Simulation summary

Q: What does HSE give for tetragonal AgCuBi₂O₂Se₂ (space group P4̄m2)?
A: The unit cell volume is 145.3 Å³ and the number of formula units Z is 1.

Q: What does r²SCAN give for tetragonal Rb₂TaSBr₅ (space group I4mm)?
A: The unit cell volume is 589.6 Å³ and the number of formula units Z is 2.

Q: What does r²SCAN give for Hf5ZrN5 (space group C2/m)?
A: The cell volume V (Z = 2) is 279.4 Å³ and the volume per atom is 12.70 Å³.

Q: What does SevenNet-0 (machine-learned potential) give for cubic ScAgCdAl (space group F4̄3m)?
A: The unit cell volume (16 atoms) is 308.5 Å³ and the volume per atom is 19.28 Å³.

Q: What does optB86b-vdW give for monoclinic hydrogen trititanate (space group C2/m)?
A: The unit cell volume is 556.3 Å³ and the number of formula units Z is 4.

Task: estimate the r²SCAN result for rhombohedral NbGaCl₆ (space group R3̄).
Answer: cell volume V (hexagonal axes, 24 atoms) 661.1 Å³

Task: estimate the r²SCAN result for orthorhombic Y₄GeCSb (space group Cmcm).
Answer: unit cell volume 693.6 Å³ and number of formula units Z 4

Q: What does rVV10 give for ScB2N3 (space group P-6m2)?
A: The unit cell volume is 123.9 Å³, the number of atoms in the cell is 12 and the volume per atom is 10.33 Å³.

Q: What does SCAN+rVV10 give for trigonal NbV₅C₃ (space group P31m)?
A: The conventional cell volume (9 atoms) is 101.2 Å³ and the volume per atom is 11.24 Å³.

Q: What does GGA-PBEsol give for orthorhombic PtNiAgCu₅ (space group Pmm2)?
A: The volume of the conventional unit cell is 98.99 Å³ and the number of atoms in the cell is 8.

Q: What does PET-OMat-S (machine-learned potential) give for orthorhombic Ti₃TaAl₈ (space group Imm2)?
A: The conventional cell volume (Z = 2) is 383.7 Å³ and the volume per atom is 15.99 Å³.

Task: estimate the r2SCAN+D4 result for hexagonal phosphorus (space group P6₃/mmc).
Answer: unit-cell volume (4 atoms) 98.04 Å³

Q: What does GGA-PBE give for tetragonal Nb₄MoC₅ (space group I4/m)?
A: The unit cell volume is 222.0 Å³ and the number of atoms in the cell is 20.

Task: estimate the GGA-PBEsol result for rhombohedral TiRuO₃ (space group R3c).
Answer: volume of the conventional unit cell (hexagonal axes, 30 atoms) 299.1 Å³

Q: What does GGA-PBE give for tetragonal hafnium germanate (space group I4̄m2)?
A: The cell volume is 151.4 Å³ and the number of atoms in the cell is 12.

Q: What does HSE give for cubic BaZrRhAl (space group F4̄3m)?
A: The cell volume V is 331.7 Å³ and the number of formula units Z is 4.

Q: What does r2SCAN+rVV10 give for triclinic MnCrOCl₅ (space group P1)?
A: The unit cell volume (Z = 1) is 164.1 Å³ and the volume per atom is 20.51 Å³.

Task: estimate the r2SCAN+rVV10 result for C12H13ClN2O3 (space group P21).
Answer: unit cell volume 598.9 Å³ and number of formula units Z 2

Task: estimate the r²SCAN result for monoclinic Al₂RhV₃O₁₂ (space group C2/m).
Answer: conventional cell volume 802.1 Å³ and number of formula units Z 4

Q: What does r2SCAN+rVV10 give for rhombohedral PbHgS₂ (space group R3m)?
A: The unit-cell volume (hexagonal axes) is 320.1 Å³ and the number of formula units Z is 3.

Task: estimate the r2SCAN+rVV10 result for tetragonal Cs₆Na₃F₂ (space group P4/mbm).
Answer: cell volume V 1116 Å³, number of atoms in the cell 22 and volume per atom 50.75 Å³

Task: estimate the r²SCAN result for trigonal Ti₂SiWC₄ (space group P3m1).
Answer: unit cell volume (16 atoms) 197.7 Å³

Q: What does r2SCAN+D3(BJ) give for trigonal HfZrSe₂Te₂ (space group P3̄m1)?
A: The unit cell volume is 167.0 Å³ and the number of formula units Z is 1.

Q: What does HSE give for orthorhombic MgCuAl (space group Imma)?
A: The volume of the conventional unit cell (Z = 4) is 191.0 Å³.

Task: estimate the DFT-LDA result for rhombohedral germanium carbide (space group R3̄m).
Answer: conventional cell volume (hexagonal axes) 143.5 Å³, number of atoms in the cell 12 and volume per atom 11.96 Å³

Task: estimate the rVV10 result for Cu2Te (space group Cmcm).
Answer: volume of the unit cell (Z = 4) 243.6 Å³

Task: estimate the r²SCAN result for tetragonal Ru₄GeSi (space group P4/mmm).
Answer: unit cell volume 90.32 Å³ and number of formula units Z 1

Q: What does HSE give for monoclinic Au₂HgGeS₂Te₂ (space group C2)?
A: The cell volume (Z = 2) is 475.9 Å³.

Task: estimate the GGA-PBE result for Cd2SeS (space group P-4m2).
Answer: unit cell volume (4 atoms) 111.6 Å³ and volume per atom 27.90 Å³

Task: estimate the HSE result for Ru2PdNiSiGe3 (space group Cm).
Answer: cell volume V (32 atoms) 456.6 Å³

Q: What does r²SCAN give for fluorite-type strontium chloride?
A: The unit cell volume (Z = 4) is 341.9 Å³.

Task: estimate the GGA-PBEsol result for rhombohedral KBiTe₂ (space group R3̄m).
Answer: volume of the unit cell (hexagonal axes) 431.0 Å³ and number of atoms in the cell 12